HSE06+D3 gives GeH3Cl (Cmc2_1) (at p = 4 GPa) a largest Ge–ligand distance in the first coordination shell of 1.505 Å and a (V − V_0)/V_0 of -24.19 %.